| formula | space group | functional | result |
|---|---|---|---|
| Zn2TeCl2 | I-4m2, tetragonal | r2SCAN+D4 | volume of the unit cell 257.2 Å³; number of formula units Z 2 |
| rock salt vanadium(IV) carbide | - | rSCAN | volume of the unit cell 71.37 Å³; number of atoms in the cell 8 |
| Pm2Au5 | Ibam, orthorhombic | DFT-r2SCAN | volume of the unit cell (28 atoms) 612.6 Å³ |
| WCrO6 | P4/mmm, tetragonal | DFT-r2SCAN | volume of the unit cell (8 atoms) 102.4 Å³ |
| HfMoV2O8 | P2 | DFT-PBEsol | volume of the unit cell (12 atoms) 142.9 Å³; volume per atom 11.91 Å³ |
| HfNiAu3 | Pnma, orthorhombic | DFT-PBE | volume of the unit cell 335.8 Å³; number of formula units Z 4; volume per atom 16.79 Å³ |
| C2H6N8O4 | P-1, triclinic | r2SCAN+rVV10 | volume of the unit cell 390.4 Å³; number of atoms in the cell 40 |
| Zn8Ta7SbO28 | Cm, monoclinic | r2SCANh | volume of the unit cell (Z = 2) 1177 Å³ |